r2SCAN predicts that Zr2CSi (Pmc21) has a unit cell volume (8 atoms) of 117.3 Å³.